{"formula": "Mo₃SCl₇", "sg": "P3m1", "xc": "r2SCAN+U+rVV10", "ΔEf [eV/atom]": -1.20}
{"formula": "Ca2Ir3AgSn4", "sg": "P-4m2", "xc": "DFT-r2SCAN", "tin 5p occupation number per atom": 2.9, "occupied Sn 5p band centre relative to EF [eV]": -3.41}
{"formula": "Sc₅MgRh₆", "sg": "Immm", "xc": "DFT-r2SCAN", "lightness (L*)": 75, "CIELAB a*": 5, "b* (CIELAB color)": 19, "C* (CIELAB color)": 20}
{"formula": "largely disordered AlZr/a-ZrO₂ stack", "xc": "DFT-r2SCAN", "remark": "a learned potential made the glass", "vacuum WF of the gate electrode with the dielectric removed [eV]": 3.594, "unrelaxed work of adhesion [J m-2]": 3.649}